Q: What does DFT-HSE06 give for thallium praseodymium sulfide (Tl3PrS3) (P2_1/m) (remark: 4f levels left out)?
A: The computed direct band gap is 2.09 eV, the computed band-gap energy (incl. SOC) is 1.67 eV and the computed minimum direct band gap with spin-orbit coupling is 2.02 eV.

Q: What does DFT-HSE06 give for Tl2BaCa6Sn2As2Se7 (P-3m1)?
A: The computed direct band gap is 0.98 eV.

Q: What does DFT-HSE06 give for titanium vanadium oxide (TiV2O4) (Fd-3m)?
A: The computed direct band gap is 2.26 eV, the density is 4.64 g/cm³ and the formation energy with respect to competing phases is -10 meV atom⁻¹.

Q: What does DFT-HSE06 give for scandium indium oxide (Sc2In8O11) (I4/m)?
A: The computed direct band gap is 2.46 eV.

Task: estimate the DFT-HSE06 result for Rb3AsO3S (P2_1/m).
Answer: computed direct band gap 4.65 eV and computed band-gap energy (incl. SOC) 4.65 eV

Task: estimate the DFT-HSE06 result for isokite (CaMg(PO4)F).
Answer: computed direct band gap 7.69 eV

Q: What does DFT-HSE06 give for InCmBr6 (C2)?
A: The computed direct band gap is 3.56 eV and the computed band-gap energy (incl. SOC) is 3.41 eV.

Q: What does DFT-HSE06 give for NaTl3Lu2Mn2Sc2S10 (P3m1)?
A: The computed direct band gap is 1.82 eV.